Computed values

We ran vdW-DF3-opt2 on IrRu$_4$Ni$_3$ (P2/m) and found that its unit cell volume is 101.7 Å³, its number of formula units Z is 1 and its volume per atom is 12.71 Å³.

When α-NaFeO$_2$ is calculated with PET-OMat-S (machine-learned potential) (remark: not the ground state), the cell volume V (hexagonal axes) is 131.7 Å³ and the number of atoms in the cell is 12.

When ScPt$_5$As (P4/mmm) is calculated with DFT-PBEsol, the cell volume is 111.6 Å³ and the number of atoms in the cell is 7.

We ran DFT (r2SCAN) on RbIrS$_2$ (R-3m) and found that its unit-cell volume (hexagonal axes) is 253.7 Å³ and its number of formula units Z is 3.

We ran r²SCAN+rVV10 on Cu$_4$SnO$_4$ (P1) and found that its unit cell volume (72 atoms) is 899.3 Å³.

When Cu$_9$Zn$_2$Ge (P4/mmm) is calculated with WC, the unit cell volume (Z = 1) is 143.0 Å³.

When RbY2InS4 (P-6m2) is calculated with DFT-PBEsol, the unit cell volume (8 atoms) is 203.4 Å³ and the volume per atom is 25.43 Å³.

When GeSi$_3$O$_8$ (Cmmm) is calculated with PET-OMat-S (machine-learned potential), the unit cell volume is 202.8 Å³, the number of formula units Z is 2 and the volume per atom is 8.451 Å³.

When PtSnSe (Pca2$_1$) is calculated with DFT-PBEsol, the unit cell volume is 246.5 Å³, the number of formula units Z is 4 and the volume per atom is 20.54 Å³.

When Am$_2$O(PO$_4$)$_2$ (Cmce) is calculated with DFT (r2SCAN), the unit cell volume (52 atoms) is 787.3 Å³ and the volume per atom is 15.14 Å³.

When α-Sn is calculated with GFN1-xTB (tight binding), the unit-cell volume (8 atoms) is 275.5 Å³.

When MoRhCo2 (P3m1) is calculated with SevenNet-l3i5 (machine-learned potential), the unit cell volume is 52.43 Å³ and the number of formula units Z is 1.

We ran DFT-PBE on CsKPb$_2$I$_6$ (P4/mmm) and found that its unit-cell volume is 528.3 Å³ and its number of atoms in the cell is 10.

When MoTa$_2$VC$_2$ (Pm) is calculated with r²SCAN+SOC, the conventional cell volume (6 atoms) is 76.40 Å³ and the volume per atom is 12.73 Å³.

We ran DFT-PBEsol on FePt$_4$ (I4/m) and found that its unit cell volume is 144.7 Å³ and its number of atoms in the cell is 10.

When KBF4 (F-43m) is calculated with DFT (r2SCAN), the unit cell volume is 369.8 Å³ and the number of formula units Z is 4.